Calculated properties

With r2SCAN, we obtain for CuY2Si3 [Fmmm, #69] an electronic density of states at the Fermi level N(E_F) of 0.26 per eV per atom.

Calculations on ZnCa2Sb [Amm2, #38] with r²SCAN+rVV10 yield an electronic density of states at the Fermi level N(E_F) of 0.24 per eV per atom.

Calculations on CrTa2Si6 [C222, #21] with r2SCAN yield an electronic density of states at the Fermi level N(E_F) of 0.15 per eV per atom.

Calculations on Sn2Au2CaBa [P-3m1, #164] with r2SCAN yield an electronic density of states at the Fermi level N(E_F) of 0.33 per eV per atom.

With r2SCAN, we obtain for In3AuBa2 [Cm, #8] an electronic density of states at the Fermi level N(E_F) of 0.64 per eV per atom.

Calculations on TiZrHf2N [P4/mmm, #123] with r2SCAN yield an electronic density of states at the Fermi level N(E_F) of 0.59 per eV per atom.

With r2SCAN, we obtain for V12CrGa3 [Pmmm] an electronic density of states at the Fermi level N(E_F) of 0.80 per eV per atom.

With r2SCAN, we obtain for Hg5Eu [Cmmm, #65] an electronic density of states at the Fermi level N(E_F) of 0.49 per eV per atom.

With r2SCAN, we obtain for CrFe3B2 [Fmm2] an electronic density of states at the Fermi level N(E_F) of 0.56 per eV per atom.

With r2SCAN, we obtain for MoW5 [Cmmm, #65] an electronic density of states at the Fermi level N(E_F) of 0.39 per eV per atom.

Calculations on Nb3O8 [Pmma] with r2SCAN yield an electronic density of states at the Fermi level N(E_F) of 0.22 per eV per atom.

With r2SCAN, we obtain for Nb2Hf4C3S3 [C2/c, #15] an electronic density of states at the Fermi level N(E_F) of 0.35 per eV per atom.

Calculations on Ta2CuS4 [P3m1, #156] with r²SCAN+rVV10 yield an electronic density of states at the Fermi level N(E_F) of 0.31 per eV per atom.

Calculations on Ta5HfC6 [C2/m, #12] with r2SCAN yield an electronic density of states at the Fermi level N(E_F) of 0.29 per eV per atom.

With r2SCAN, we obtain for LaPt2O4 [I41/a] an electronic density of states at the Fermi level N(E_F) of 0.52 per eV per atom.

Calculations on UFe3B2 [P6/mmm] with r2SCAN yield an electronic density of states at the Fermi level N(E_F) of 0.63 per eV per atom.